r2SCAN+U shifted to the HSE06 gap run on MgTi2Si4O12 (space group No. 1) finished: calculated onset above band gap = 0.02 eV, onset of direct absorption at 10 per μm = 6.45 eV, direct absorption at 589 nm = 0.00 per μm, efficiency of an ideal solar cell 0.5 μm thick by direct absorption = 5.2 %